Calculated properties

SCAN predicts that half-Heusler LiMgAs has a cell volume V of 232.6 Å³ and a number of formula units Z of 4.
r²SCAN+SOC predicts that Y₃ScAu₄ (P4/mmm) has a cell volume V of 175.4 Å³ and a number of formula units Z of 1.
PBEsol predicts that Ca₂La₂Ru (P4/mmm) has a cell volume V of 170.0 Å³ and a number of formula units Z of 1.
HSE06 predicts that V₃Co (Pm3̄n) has a cell volume V (Z = 2) of 96.61 Å³.
PBE gives Ir5Rh (Pmm2) a cell volume V (Z = 2) of 173.7 Å³.
PBE predicts that As (R-3m) has a cell volume V (hexagonal axes) of 61.20 Å³ and a number of atoms in the cell of 3.
r²SCAN+U predicts that Ni₃GeO₆ (R3) has a cell volume V (hexagonal axes, Z = 3) of 280.8 Å³ and a volume per atom of 9.360 Å³.
r2SCAN gives Mg₂VB₆ (P6/mmm) a cell volume V (9 atoms) of 78.75 Å³.
r2SCAN predicts that CaLa₂Ni₂ (Cmmm) has a cell volume V (10 atoms) of 266.9 Å³ and a volume per atom of 26.69 Å³.
PBEsol gives Zr₂MnRh (Cmmm) a cell volume V (16 atoms) of 261.5 Å³.
r²SCAN+rVV10 predicts that GeAs₂Te₄ (R3̄m) has a cell volume V (hexagonal axes) of 577.3 Å³ and a number of formula units Z of 3.
HISS gives Sc₃Ru₂Ga (P4/mmm) a cell volume V of 102.3 Å³ and a number of formula units Z of 1.